Computed values

r2SCAN+U run on Ca3Co3(AsO4)4 (P21/c) finished: volume of the unit cell (52 atoms) = 698.9 Å³
PET-OMAD-S+D3(BJ) (machine-learned potential) run on tetragonal BaSc₂Si₂ (P4mm, #99) finished: unit cell volume = 156.6 Å³, number of formula units Z = 1
r²SCAN run on monoclinic Sr₂HgO₂Br₂ (C2/m, #12) finished: volume of the conventional unit cell = 330.1 Å³, number of formula units Z = 2
PET-OMat-S+D3(BJ) (machine-learned potential) run on trigonal InGaSe₂ (P3m1, #156) finished: unit cell volume (8 atoms) = 215.1 Å³
r2SCAN+rVV10 run on triclinic La₂SiN₂S₂ (P1̄, #2) finished: conventional cell volume (28 atoms) = 520.2 Å³
GGA-PBEsol run on monoclinic SrAuBiSe₃ (P2₁/m, #11) finished: unit cell volume = 305.5 Å³, number of atoms in the cell = 12
r²SCAN run on tetragonal UIr₂Ge₂ (P4/nmm, #129) finished: unit cell volume (10 atoms) = 179.4 Å³
r²SCAN run on cubic FeAl₂O₄ (Fd3̄m, #227) finished: cell volume V = 538.2 Å³, number of formula units Z = 8
r2SCAN+rVV10 run on rhombohedral K₂Hg₃Sn₂ (R3̄m, #166) finished: conventional cell volume (hexagonal axes) = 715.9 Å³, number of atoms in the cell = 21
r²SCAN run on rhombohedral CuScS₂ (R3m, #160) finished: conventional cell volume (hexagonal axes, Z = 3) = 222.2 Å³, volume per atom = 18.52 Å³
r2SCAN+rVV10 run on orthorhombic CaSn₂Sb₂ (Cmcm, #63) finished: cell volume (Z = 4) = 606.2 Å³
r²SCAN run on orthorhombic Ca₂MnN₃ (Cmce, #64) finished: conventional cell volume = 647.5 Å³, number of atoms in the cell = 48
revTPSS run on tetragonal In₂PAs (P4̄m2, #115) finished: unit cell volume = 109.1 Å³, number of atoms in the cell = 4
PET-MAD-S 1.6 (machine-learned potential) run on tetragonal K₂SnBrClI₄ (I4mm, #107) finished: cell volume = 689.6 Å³, number of atoms in the cell = 18, volume per atom = 38.31 Å³
GGA-PBEsol run on tetragonal Cs₄RhO₄ (I4/m, #87) (remark: not the ground state) finished: unit-cell volume (Z = 2) = 429.5 Å³
MACE-MPA-0+D3(BJ) (machine-learned potential) run on rhombohedral AsP (R3m, #160) (remark: doubtful: it relaxed to a cell whose proportions differ from the given one's by over 8%) finished: cell volume (hexagonal axes) = 113.6 Å³, number of formula units Z = 3
r2SCAN+rVV10 run on rhombohedral Ge₅Se₄S (R3̄m, #166) finished: volume of the unit cell (hexagonal axes, 60 atoms) = 1392 Å³, volume per atom = 23.20 Å³
r2SCAN+rVV10 run on orthorhombic ScPtGe (Pnma, #62) finished: conventional cell volume = 206.2 Å³, number of atoms in the cell = 12, volume per atom = 17.18 Å³
r²SCAN run on hexagonal Ta₄InAlC₂ (P6̄m2, #187) finished: conventional cell volume = 119.0 Å³, number of atoms in the cell = 8
PBE+D3(BJ) run on monoclinic Sn₄S₅Se₃ (Cm, #8) finished: volume of the conventional unit cell = 570.3 Å³, number of formula units Z = 2
rev-vdW-DF2 run on trigonal ScAgSe₂ (P3̄m1, #164) finished: conventional cell volume = 87.09 Å³, number of atoms in the cell = 4
r²SCAN run on monoclinic Ba₂Y₂LiCuSe₆ (Pm, #6) finished: cell volume (12 atoms) = 331.2 Å³
r2SCAN+rVV10 run on triclinic C₁₅H₁₁Br₂CuN₂O (P1̄, #2) finished: unit cell volume (64 atoms) = 712.3 Å³
r2SCAN+D3(BJ) run on monoclinic LiO₈ (C2/m, #12) finished: unit cell volume = 177.3 Å³, number of formula units Z = 2